First-principles data

Q: What does PBE give for triclinic In4PAsSb2 [P1]?
A: The conventional cell volume is 513.1 Å³ and the number of atoms in the cell is 16.

Q: What does SevenNet-l3i5 (machine-learned potential) give for rhombohedral bismuth ferrite [R3c]?
A: The unit-cell volume (hexagonal axes) is 388.1 Å³ and the number of formula units Z is 6.

Task: estimate the PBE result for orthorhombic Cd3ZnHgSeTe4 [C222].
Answer: unit cell volume 1344 Å³ and number of formula units Z 4

Q: What does r2SCAN+rVV10 give for rock-salt InSe [Fm-3m]?
A: The cell volume is 198.1 Å³, the number of formula units Z is 4 and the volume per atom is 24.76 Å³.

Q: What does PET-OMAD-S (machine-learned potential) give for CdZnGe2As4 [I-4]?
A: The cell volume (16 atoms) is 379.4 Å³.

Q: What does r2SCAN+rVV10 give for tetragonal Ta3Ga2 [P4/mbm]?
A: The unit cell volume is 162.8 Å³ and the number of formula units Z is 2.

Task: estimate the r2SCAN+rVV10 result for tetragonal Ga2TeSe2 [I41md].
Answer: conventional cell volume (Z = 4) 566.6 Å³ and volume per atom 28.33 Å³

Q: What does r2SCAN+rVV10 give for YAuPb [F-43m]?
A: The volume of the unit cell is 309.2 Å³ and the number of formula units Z is 4.

Q: What does MACE-MPA-0 (machine-learned potential) give for TiSn2SiO8 [C2/m]?
A: The conventional cell volume (24 atoms) is 260.8 Å³ and the volume per atom is 10.87 Å³.

Task: estimate the r²SCAN result for Hf2Nb3MoN6 [Amm2].
Answer: conventional cell volume (24 atoms) 260.4 Å³

Task: estimate the PBE result for Mg6GaSn [P4/mmm].
Answer: conventional cell volume (Z = 1) 173.0 Å³ and volume per atom 21.63 Å³

Task: estimate the r²SCAN result for orthorhombic Mg4Pd3Cu [Fmmm].
Answer: cell volume (32 atoms) 499.9 Å³